Simulation summary

1T-TiSeS; rev-vdW-DF2; volume of the unit cell (Z = 1) 60.63 Å³; volume per atom 20.21 Å³
Ba4MgZn3Ge4 [I-42m, No. 121]; DFT-PBEsol; volume of the unit cell 621.1 Å³; number of formula units Z 2; volume per atom 25.88 Å³
Zr2NbIn [P4/mmm, No. 123]; DFT-r2SCAN; volume of the unit cell (4 atoms) 84.36 Å³
LaLuV2O8 [I-4m2]; DFT-PBEsol; volume of the unit cell 330.4 Å³; number of formula units Z 2
Cd4MgZnSe5Te [Cm, No. 8]; r2SCAN0+SOC; volume of the unit cell 675.0 Å³; number of formula units Z 2
Mn3Ir2Se8 [C2/m, No. 12]; HISS (remark: not the ground state); volume of the unit cell 587.6 Å³; number of formula units Z 2
YAuO2 [R-3m, No. 166]; DFT-r2SCAN; volume of the unit cell (hexagonal axes) 198.0 Å³; number of atoms in the cell 12
SrCd4Mg [P4/mmm, No. 123]; HISS; volume of the unit cell (Z = 1) 151.9 Å³
rutile cobaltous fluoride; PET-OMATPES (a learned potential that was trained on r2SCAN), at its own relaxed structure and not DFT's; volume of the unit cell (6 atoms) 68.76 Å³; volume per atom 11.46 Å³
Ge3P4 [I-42m, No. 121]; DFT-r2SCAN; volume of the unit cell (14 atoms) 288.5 Å³
calcium nickel nitride [P42/mmc, No. 131]; DFT-r2SCAN; volume of the unit cell (6 atoms) 87.98 Å³; volume per atom 14.66 Å³
rhombohedral cesium trichlorogermanate [R3m, No. 160]; AM05; volume of the unit cell (hexagonal axes, Z = 3) 497.8 Å³; volume per atom 33.19 Å³
Al4PBiSb2 [R3m, No. 160]; PET-MAD-S 1.6 (machine-learned potential); volume of the unit cell (hexagonal axes) 666.5 Å³; number of formula units Z 3
MgS [R3m]; PET-OMat-S (machine-learned potential); volume of the unit cell (hexagonal axes, 42 atoms) 969.8 Å³
copper(II) metasilicate [Pmma, No. 51]; r2SCAN+D3(BJ) (remark: not the ground state); volume of the unit cell 112.4 Å³; number of formula units Z 2
Ti4AlSiC2 [P-6m2, No. 187]; DFT-PBEsol; volume of the unit cell (Z = 1) 104.8 Å³
Sr2Sb2Te [I4/mmm, No. 139]; r2SCAN+SOC; volume of the unit cell (Z = 2) 337.7 Å³; volume per atom 33.77 Å³
AsH [Cm]; MACE-MPA-0+D3(BJ) (machine-learned potential); volume of the unit cell (Z = 4) 136.9 Å³
TaNbB4 [Pmmm, No. 47]; r2SCAN+SOC; volume of the unit cell (6 atoms) 55.00 Å³
Rb2KAs [Cmcm, No. 63]; DFT-HSE06; volume of the unit cell (Z = 4) 658.0 Å³
potassium metatantalate [R-3, No. 148]; DFT-r2SCAN; volume of the unit cell (hexagonal axes) 458.4 Å³; number of atoms in the cell 30
Ta2Mn3Os [R-3m, No. 166]; DFT-r2SCAN; volume of the unit cell (hexagonal axes, 18 atoms) 259.2 Å³
magnesium dicarbide [C2/c, No. 15]; DFT-r2SCAN; volume of the unit cell (12 atoms) 192.0 Å³
Ti3NbMn4 [Pmmm]; DFT-r2SCAN; volume of the unit cell 106.4 Å³; number of formula units Z 1